Crystal, Symmetry, Case, measured, Functional, Calculated energy gap [eV]
Sb2OS2 (antimony oxysulfide), "Pccn, No. 56", -, -, r2SCAN+D4, 1.77
YInN2, "R-3m, No. 166", in the ScInN2 lattice, -, HSE06, 3.21
Zn2STe, "P3m1, No. 156", ε_biax = +1% in the (0001) plane, unstrained ZnS0.5Te0.5 (alloy): band gap = 2.36 eV, HSE06@PBE, 1.09
TiWC, "P3m1, No. 156", -, -, revPBE, 0.00
ZrO2, Pca21, -2% biaxial strain in the (001) plane, unstrained ZrO2 (phase not stated): band gap = 5.7 eV (approximate), HSE06@PBE, 5.88
HfWVC2, "R3m, No. 160", -, -, LDA (VWN), 0.00
Sr2RuSnO6, "I4/m, No. 87", ε_biax = +0.8% in the (001) plane, -, PBEsol, 0.00
SnMoO4, I41/a, -, -, DD-RSH-CAM with spin-orbit coupling, 2.81